Calculated properties

crystal  symmetry  functional  result
AlGaNi2Sr  I-4m2, tetragonal  MACE-MPA-0 (machine-learned potential)  unit cell volume 182.2 Å³; number of formula units Z 2; volume per atom 18.22 Å³
B2RuY  Pnma, orthorhombic  DFT (r2SCAN)  unit cell volume 199.0 Å³; number of atoms in the cell 16; volume per atom 12.44 Å³
Ag2Co2Cu3  R3m, rhombohedral  DFT (r2SCAN)  unit cell volume (hexagonal axes, 21 atoms) 277.1 Å³
SrCaTe2  R-3m  r2SCAN+rVV10  unit cell volume (hexagonal axes) 413.2 Å³; number of atoms in the cell 12; volume per atom 34.43 Å³
Ni3Pd  Pmmm, orthorhombic  EAM (force field)  unit cell volume 48.15 Å³; number of formula units Z 1; volume per atom 12.04 Å³
MoTa4  C2/m, monoclinic  SOGGA  unit cell volume (Z = 2) 170.6 Å³
AsF6K2Rb  Fm-3m, cubic  LAK  unit cell volume (40 atoms) 791.9 Å³; volume per atom 19.80 Å³
ordered Hf0.5Zr0.25Ti0.25O2  P-42m, tetragonal  DFT (r2SCAN)  unit cell volume (12 atoms) 128.4 Å³
Mg2O8V5  P42/mmc, tetragonal  r2SCAN+U  unit cell volume 299.1 Å³; number of atoms in the cell 30; volume per atom 9.970 Å³
Ba5Ag6  Cmmm  DFT (r2SCAN)  unit cell volume 766.9 Å³; number of atoms in the cell 22
O7P2Te2  C2/m, monoclinic  r2SCAN+rVV10  unit cell volume 320.2 Å³; number of formula units Z 2
AlP  I-43d  DFT (r2SCAN)  unit cell volume (Z = 12) 474.5 Å³
AgAlBNaS4  C2, monoclinic  DFT (PBEsol)  unit cell volume (Z = 2) 302.6 Å³
GeSe3Y4  I4/mmm, tetragonal  DFT (r2SCAN)  unit cell volume (16 atoms) 389.8 Å³
AgCoIr  Imm2, orthorhombic  DFT (PBEsol)  unit cell volume 84.07 Å³; number of atoms in the cell 6
ThGe2  I41/amd  DFT (PBEsol)  unit cell volume 266.7 Å³; number of atoms in the cell 12
ordered Na0.5Li0.5S  P63/mmc, hexagonal  DFT-LDA  unit cell volume 145.0 Å³; number of atoms in the cell 8
BC3Y  Pbam, orthorhombic  DFT (PBE)  unit cell volume (20 atoms) 201.4 Å³
Ca2Cu3Ge4Rh  P-4m2, tetragonal  DFT (r2SCAN)  unit cell volume (Z = 1) 174.1 Å³; volume per atom 17.41 Å³
CaPb12Sr3  Im-3m, cubic  DFT (PBE)  unit cell volume 1019 Å³; number of formula units Z 2
Pd2Te  Pnma, orthorhombic  DFT (r2SCAN)  unit cell volume 228.5 Å³; number of atoms in the cell 12
Ge2Ni4Y  P42/mnm, tetragonal  DFT (r2SCAN)  unit cell volume (Z = 2) 194.9 Å³; volume per atom 13.92 Å³
Ta3Ti5  R32, rhombohedral  DFT (PBEsol)  unit cell volume (hexagonal axes, Z = 3) 407.7 Å³; volume per atom 16.99 Å³
stannic oxide  Fd-3m, cubic  DFT (PBEsol)  unit cell volume (24 atoms) 690.8 Å³